{"formula": "FeIrMnGa", "sg": "No. 216", "xc": "HSE06", "unit cell volume (Z = 4) [Å³]": 224.6, "volume per atom [Å³]": 14.04}
{"formula": "Pt3Ni2Au", "sg": "P4/mmm", "xc": "PBEsol", "unit cell volume [Å³]": 83.27, "number of formula units Z": 1, "volume per atom [Å³]": 13.88}
{"formula": "CrOsBr8", "sg": "P2", "xc": "r2SCAN+rVV10", "volume of the unit cell [Å³]": 275.6, "number of atoms in the cell": 10, "volume per atom [Å³]": 27.56}
{"formula": "AgCuGeSe3", "sg": "Cm", "xc": "MACE-MPA-0 (machine-learned potential)", "volume of the unit cell [Å³]": 291.3, "number of atoms in the cell": 12, "volume per atom [Å³]": 24.28}
{"formula": "La2Co2Pb3GeSi2", "sg": "C2", "xc": "HSE06", "cell volume V [Å³]": 427.6, "number of atoms in the cell": 20}
{"formula": "AgPdP", "sg": "No. 216", "xc": "HSE06", "volume of the unit cell (Z = 4) [Å³]": 200.4}
{"formula": "WRe3Ru2B9", "sg": "No. 186", "xc": "r2SCAN", "unit cell volume (Z = 2) [Å³]": 288.9}
{"formula": "FeCo2Ni", "sg": "No. 123", "xc": "PET-OMat-S (machine-learned potential)", "cell volume V [Å³]": 44.04, "number of formula units Z": 1}